DFT results

Compound	Space group	Method	Result
NbCr2Se6	#12	r²SCAN+rVV10	unit-cell volume (18 atoms) 382.8 Å³
ilmenite-type lithium metaarsenate	-	DFT-HSE06	cell volume (hexagonal axes) 285.6 Å³; number of formula units Z 6
AuGaSSe	Cm	PBE+D3(BJ)	unit cell volume 171.0 Å³; number of formula units Z 2
Ti2Nb4NiRu5	#139	DFT-r2SCAN	unit cell volume 361.9 Å³; number of formula units Z 2
Sc8Au6InGa	#12	PET-OMAD-S (machine-learned potential)	volume of the unit cell (32 atoms) 612.7 Å³
Ba2PdS	#166	DFT-r2SCAN	cell volume (hexagonal axes) 405.5 Å³; number of formula units Z 3; volume per atom 33.79 Å³
TaNbO5	#26	PET-OMat-S (machine-learned potential)	unit cell volume 255.2 Å³; number of formula units Z 2; volume per atom 18.23 Å³
magnesium boron nitride (Mg3BN3)	#123	DFT-r2SCAN	unit cell volume 74.63 Å³; number of atoms in the cell 7; volume per atom 10.66 Å³
Ge9Si5	R3m	DFT-r2SCAN	conventional cell volume (hexagonal axes) 913.1 Å³; number of formula units Z 3; volume per atom 21.74 Å³
Sc2Sn2O5	#7	r²SCAN+rVV10	volume of the unit cell (72 atoms) 1054 Å³
B7P3Sb4	#160	DFT-PBEsol	unit cell volume (hexagonal axes, Z = 3) 636.7 Å³; volume per atom 15.16 Å³
hexagonal ReB2	P63/mmc	HSE06+D3	unit cell volume (6 atoms) 52.50 Å³; volume per atom 8.750 Å³
Sc3InCr2O12	#38	DFT-PBEsol	unit cell volume 419.5 Å³; number of formula units Z 2; volume per atom 11.65 Å³
La2GdMg3Pt2Au	#38	DFT-r2SCAN	volume of the conventional unit cell (Z = 2) 419.8 Å³
Ta6PtIn	#200	DFT-r2SCAN	unit-cell volume (8 atoms) 142.9 Å³
Zn5S2Se3	#119	PBE+D3(BJ)	unit cell volume 425.0 Å³; number of formula units Z 2; volume per atom 21.25 Å³